Calculated properties

Formula & Symmetry & System & Theory & Formation energy [eV/atom] \\
\hline
WPt3S8 & C2/m, monoclinic & - & rVV10 & -0.43 \\
Cd3PCl3 & Pm & - & DFT (r2SCAN) & -0.91 \\
KLi5Nb6O12 & P-3m1, trigonal & - & DFT (r2SCAN) & -2.56 \\
Sb4Te3Se3 & Cm & - & r2SCAN+rVV10 & -0.21 \\
La8RuAg2N & P-1 & - & DFT (r2SCAN) & -0.39 \\
W3Al8 & C2/m, monoclinic & spin-unpolarized & DFT (r2SCAN) & -0.10 \\
TlUWO6 & Imma, orthorhombic & - & r2SCAN+U & -2.48 \\
SrMgTl2Cl6 & R-3 & - & DFT (PBEsol) & -1.72 \\
ordered LaGa1.5Al2.5 & Ibam, orthorhombic & - & DFT (r2SCAN) & -0.48 \\
Sb2As5P5 & Pc, monoclinic & periodic 2/2 multilayer & DFT (PBEsol) & 0.06 \\
SrLaAgSe3 & Cmcm, orthorhombic & - & r2SCAN+rVV10 & -1.80 \\
LaZr2Sn & Cmcm & - & DFT (r2SCAN) & -0.52 \\